Calculations on Ti2V4O9 in P-3c1, trigonal with r2SCAN+U and HSE06 yield a highest infrared-active longitudinal optical mode frequency of 726 cm^-1. Calculations on Hf2Pd2Al in P4/mbm, tetragonal with r2SCAN yield a heat of formation of -0.67 eV/atom. Calculations on Sr5Au2O8 in I4/mmm, tetragonal with HSE06 yield a theoretical minimum direct energy gap of 2.98 eV, a theoretical fundamental gap including spin–orbit effects of 2.96 eV and a theoretical direct band gap with SOC of 2.96 eV. With r2SCAN+rVV10, we obtain for Rb3VTeSe3 in R3m, rhombohedral a ΔE_hull of 52 meV/atom, a cohesive energy E_c of 3.40 eV/atom, a mass density of 3.98 g/cm3 and a formation energy per atom including spin-orbit coupling of -1.143 eV/atom. With HSE06, we obtain for AgTaCl6 in R-3, rhombohedral (under biaxial strain of +1.5% in the (0001) plane) a volume per atom of 27.4 Å³ per atom. With r2SCAN+rVV10, we obtain for Sb2Se in C2/m an elastic stiffness constant C46 of 17.4 GPa. With r2SCAN with HSE06 band edges, we obtain for a substitutional magnesium impurity at the aluminum site (Mg_{Al}) in orthorhombic aluminum molybdate (in the growth limit that most favours this defect) an energy of defect formation with the Fermi level at the gap centre of 0.59 eV. With r2SCAN, we obtain for Ag2HgZrS2TeSe in P1 a hole conductivity effective mass (directional harmonic mean) of 0.748 m0. Calculations on BaV2F12 in C2 with r2SCAN+rVV10 yield an elastic stiffness constant C11 of 40.4 GPa, an elastic stiffness constant C12 of 14.0 GPa, an elastic stiffness constant C13 of 11.0 GPa, an elastic stiffness constant C22 of 46.6 GPa, an elastic stiffness constant C23 of 10.5 GPa and an elastic stiffness constant C33 of 42.3 GPa. Calculations on Sc5As4S in Immm with r2SCAN yield a real permittivity ε′ at 633 nm of 10 and an imaginary permittivity ε″ at 633 nm of 10. Calculations on Nb2O2(Se2O5)(SeO3)2 in Pc, monoclinic with r2SCAN yield a Kurtz–Perry effective second-harmonic generation coefficient d_KP of 1.83 pm/V, a maximum second-order NLO coefficient d for co-polarized fundamental and SH waves of 3.03 pm/V and a nonlinear optical Miller delta δ_M of 0.056 pm/V. With r2SCAN+U, we obtain for RbCeScCl6 in C2/c, monoclinic a Rb-site V_zz of -1.91 ×10²¹ V/m², a η_Q(Rb) of 0.29, a size of the Rb NMR quadrupolar coupling C_Q of 6.16 MHz, a highest ν_NQR(Rb) of 3.13 MHz, a Sc-site V_zz of 3.37 ×10²¹ V/m² and a η_Q(Sc) of 0.23. Calculations on Ag2BeGeTe4 in I-4, tetragonal with HSE06 yield a theoretical energy gap of 1.01 eV. Calculations on YSc5Al4 in P4/mmm with PBEsol yield a lowest zone-centre optic mode frequency (negative when imaginary) of 82.96 cm^-1, a basal-plane resistivity due to electron-phonon scattering at 300 K of 81.70 μΩ-cm, a c-axis resistivity due to electron-phonon scattering at 300 K of 136.4 μΩ-cm, an electron-phonon mass enhancement parameter λ of 0.739 and an electronic mean free path ℓ at 300 K of 3.438 nm. Calculations on Y2In in Pnma, orthorhombic with r2SCAN yield an average volume of yttrium atoms by Bader partitioning of 21.2 Å3 and an average volume of indium atoms by Bader partitioning of 44.2 Å3. Calculations on the Rb2PdO2 (010) surface in Immm, orthorhombic (t_film = 9.2 Å) with r2SCAN+D3(BJ)-ATM yield an E_vac − E_CBM of 2.33 eV. With r2SCAN, we obtain for CoBeB in Pna2_1, orthorhombic a magnetic moment per atom of 0.00 μ_B/atom. With PBEsol, we obtain for CaCoIn2 in Cmcm a heat of formation of -0.23 eV/atom. With PBEsol+DMFT, we obtain for La6Co2Pd in P-31m, trigonal (P-31m-ordered, unlike-pair fraction 67%) a highest long-lived on-site d-electron moment in the paramagnetic (PM) phase of 0.023 Bohr magnetons, a maximum instantaneous local moment of a d shell of 1.384 Bohr magnetons and a quasiparticle mass renormalisation of 1.024. With N12, we obtain for cesium manganese bromide (CsMnBr3) in P6_3/mmc, hexagonal (remark: not the ground state) a maximum atom-resolved spin moment of 4.340 Bohr magnetons. Measurements on it find an ordered moment of 3.5 μB (CsNiCl3 type, for Mn, 4.5 K). Calculations on KMgP in P4/nmm, tetragonal (temp. 300 K) with r2SCAN yield a phonon frequency below which 50% of the heat is carried of 70 cm^-1 and a phonon frequency below which 90% of the heat is carried of 214 cm^-1. With vdW-DF3-opt1, we obtain for a neutral P vacancy (next to 3 Ru and 6 Y) in YRuP in P-62m (27-atom cell, from the pure elements) (remark: doubtful: it includes the strain energy of another functional's geometry) a formation energy E_f of 4.45 eV. With r2SCAN, we obtain for 193Ir Mössbauer spectroscopy of YIrIn4Ga in P4/mmm, tetragonal an iridium isomer shift referenced to metallic iridium of -0.68 mm/s. Calculations on La3Ru in Pnma, orthorhombic with r2SCAN yield a ratio of absorption cross-section to particle volume for a small sphere suspended in water at wavelengths of 400 to 700 nm of 16 μm²/μm³ and a ratio of absorption cross-section to particle volume for a small sphere suspended in water at wavelengths of 700 to 1350 nm of 4.7 μm²/μm³. Calculations on Rb3NiO2 in P4_12_12, tetragonal with r2SCAN yield a Ni-site V_zz of -16.4 ×10²¹ V/m², a η_Q(Ni) of 0.98, a size of the Ni NMR quadrupolar coupling C_Q of 64.2 MHz, a highest ν_NQR(Ni) of 36.8 MHz, an O-site V_zz of -4.19 ×10²¹ V/m² and a η_Q(O) of 0.24. With r2SCAN, we obtain for Ti3TaMn in C2/m, monoclinic an average volume of titanium atoms by Bader partitioning of 13.0 Å3, an average volume of tantalum atoms by Bader partitioning of 22.7 Å3 and an average volume of manganese atoms by Bader partitioning of 17.0 Å3. With r2SCAN, we obtain for MgCuAgZn in F-43m, cubic a G of 29.3 GPa, a modulus of elasticity of 79.6 GPa, a Poisson's ratio ν of 0.36, a mass density of 7.17 g/cm3, a hydrostatic bulk modulus of 94.1 GPa and a universal anisotropy index A^U of 5.2. Calculations on Ti6AgAu in Pm-3, cubic (superlattice with a 1 + 1 repeat) with PBEsol yield a theoretical energy gap of 0.00 eV. With r2SCAN, we obtain for Zr2RhGa8 in P4/mmm, tetragonal a Zr-site V_zz of -2.12 ×10²¹ V/m², a η_Q(Zr) of 0.00, a size of the Zr NMR quadrupolar coupling C_Q of 9.01 MHz, a highest ν_NQR(Zr) of 2.70 MHz, a Rh-site V_zz of 2.25 ×10²¹ V/m² and a η_Q(Rh) of 0.00. With r2SCAN, we obtain for SrCu6Zn6 in Immm, orthorhombic a number of electrons in occupied 3d states per Cu atom of 9.8, a band center ε_3d − E_F of occupied Cu states of -3.24 eV, a number of electrons in occupied 3d states per Zn atom of 10 and a band center ε_3d − E_F of occupied Zn states of -7.61 eV. With r2SCAN+rVV10 shifted to the HSE06 gap, we obtain for Na2USnTe4 in P2/m, monoclinic a static refractive index n(0) of 3.00, a clamped-ion dielectric permittivity ε(∞) of 8.98, a real part of the complex refractive index at 589 nm of 3.39, a Δn (long-wavelength limit) of 0.467, a birefringence at 589 nm of 0.665 and an optical absorption edge at 1 μm⁻¹ (direct transitions only) of 1.39 eV. Calculations on Eu5Cd2Sb5O in Cmcm, orthorhombic with r2SCAN+rVV10 yield a heat of formation of -1.32 eV/atom.